r²SCAN run on BaSrZn2Cl8 (I-4, tetragonal) finished: volume of the conventional unit cell (24 atoms) = 640.5 Å³